{"compound": "sodium erbium oxide (NaErO2)", "space_group": "I41/amd", "method": "HSE06 hybrid DFT", "remark": "another spin order may be lower", "total magnetic moment per formula unit [μ_B]": 3.0}
{"compound": "cerium protactinium sulfide (Ce4PaS10)", "space_group": "I4/m", "method": "r2SCAN meta-GGA", "total magnetic moment [μB/formula unit]": 1.00}
{"compound": "plutonium rhodium silicide (PuRh2Si2)", "space_group": "I4/mmm", "method": "DFT (PBEsol)", "remark": "not the ground state", "net moment per formula unit [μB]": 5.30}
{"compound": "tungsten molybdenum technetium carbide (WMo4TcC6)", "space_group": "P-62m", "method": "r2SCAN meta-GGA", "net moment [μB/formula unit]": 0.00}
{"compound": "CuSeS", "space_group": "P213", "method": "DFT (PBEsol)", "total spin moment per formula unit [μB]": 0.00}
{"compound": "RbBaAlF6", "space_group": "P63mc", "method": "r2SCAN meta-GGA", "net magnetic moment [μB per formula unit]": 0.00}
{"compound": "Nb-Os-Pd compound Nb6OsPd", "space_group": "Pm-3", "method": "r2SCAN meta-GGA", "total spin moment per formula unit [μB]": 0.00}
{"compound": "BaH3BO4", "space_group": "P63", "method": "r²SCAN+rVV10", "total spin moment [μB per formula unit]": 0.00}
{"compound": "lanthanum rhodium beryllium silicide (LaRh6Be3Si)", "space_group": "P-6m2", "method": "r2SCAN meta-GGA", "magnetic moment per formula unit [μB]": 0.00}
{"compound": "NiSnO4H2", "space_group": "Fdd2", "method": "r²SCAN+U", "total magnetic moment per formula unit [μB]": 0.00}
{"compound": "Cs2RbCuF6", "space_group": "Fm-3m", "method": "r2SCAN meta-GGA", "remark": "other calculations of this phase find no net moment", "net moment per formula unit [μB]": 2.0}
{"compound": "Na3BN2", "space_group": "C2/m", "method": "r²SCAN+rVV10", "M_tot [μB per formula unit]": 0.00}
{"compound": "Ni4MnAl3", "space_group": "Im-3m", "method": "WC", "remark": "not the ground state", "M_tot [μB per formula unit]": 3.85}
{"compound": "zirconium ruthenium cobalt germanide (ZrRuCoGe)", "space_group": "P-43m", "method": "DFT (PBEsol)", "remark": "another spin order may be lower", "net moment [μB/formula unit]": 0.76}
{"compound": "barium ruthenium chloride (Ba2RuCl6)", "space_group": "Fm-3m", "method": "DFT (PBE)", "total magnetic moment [μB per formula unit]": 0.00}
{"compound": "Ca7Ni13", "space_group": "Cmcm", "method": "r2SCAN meta-GGA", "remark": "the magnetic order is undecided", "total spin moment [μB/formula unit]": 2.04}
{"compound": "Co2SbSe", "space_group": "P-6m2", "method": "r²SCAN+rVV10", "total magnetic moment per formula unit [μ_B]": 2.63}
{"compound": "Cr-Pb compound CrPb2", "space_group": "P6422", "method": "DFT-LDA", "remark": "another spin order may be lower", "magnetic moment [μB/formula unit]": 4.08}
{"compound": "GdPdZnGa3", "space_group": "Cmcm", "method": "r²SCAN+rVV10", "total spin moment per formula unit [μB]": 0.00}
{"compound": "La2OS2", "space_group": "P21/c", "method": "r2SCAN meta-GGA", "total spin moment [μB per formula unit]": 0.00}
{"compound": "Ta3Pd2Se", "space_group": "P4/nmm", "method": "r2SCAN meta-GGA", "net moment per formula unit [μB]": 0.00}
{"compound": "ScInN2", "space_group": "Pna21", "method": "r2SCAN meta-GGA", "total magnetic moment per formula unit [μB]": 0.00}
{"compound": "infinite-layer CoCaO2", "space_group": "P4/mmm", "method": "BLYP", "remark": "another spin order may be lower", "magnetic moment per formula unit [μB]": 2.07}
{"compound": "yttrium zirconium oxide (Y2ZrO5)", "space_group": "C2/m", "method": "r2SCAN meta-GGA", "total magnetic moment per formula unit [μ_B]": 0.00}
{"compound": "chromium tungsten nitride (CrW2N3)", "space_group": "Cmcm", "method": "r2SCAN meta-GGA", "remark": "the magnetic order is undecided", "total magnetic moment [μB/formula unit]": 0.00}
{"compound": "Bi2CuFeAg2O8", "space_group": "P-4", "method": "OFR2", "remark": "another spin order may be lower", "magnetic moment [μB/formula unit]": 3.09}
{"compound": "francium ytterbium cobalt selenide (FrYbCoSe3)", "space_group": "Cmcm", "method": "r²SCAN+rVV10", "magnetic moment [μB per formula unit]": 0.84}
{"compound": "W-Co compound WCo5", "space_group": "Cmmm", "method": "DFT-LDA", "remark": "another spin order may be lower", "total magnetic moment [μB/formula unit]": 2.22}
{"compound": "tetragonal calcium titanium oxide perovskite", "method": "r²SCANh", "total magnetic moment [μB per formula unit]": 0.00}
{"compound": "scheelite gadolinium vanadate", "method": "r2SCAN meta-GGA", "remark": "other calculations of this phase find no net moment", "total magnetic moment per formula unit [μB]": 7.00}
{"compound": "Co-Ni-Cu compound CoNiCu", "space_group": "Imm2", "method": "DFT (PBE)", "remark": "another spin order may be lower", "M_tot [μB per formula unit]": 2.23}
{"compound": "rubidium niobium oxide (Rb4Nb9O16)", "space_group": "C2/m", "method": "r2SCAN meta-GGA", "total magnetic moment [μB/formula unit]": 0.00}